{"formula": "DyNiGe2", "sg": "Immm", "xc": "DFT-r2SCAN", "permittivity at 633 nm (ε1)": 4.3, "permittivity at 633 nm (ε2)": 19}
{"formula": "Fr4ReN3", "sg": "C2/c", "case": "N vacancy, site 4e at 0 0.85 0.25", "xc": "r2SCAN+rVV10 with HSE06 band edges", "remark": "The perfect crystal gains by a distortion that a defect or a carrier set off in another calculation, so it is probably unstable at 0 K, and these numbers are for the undistorted form", "unpaired electrons (charge +2)": 1, "unpaired electrons (charge +1)": 2, "unpaired electrons (charge 0)": 1}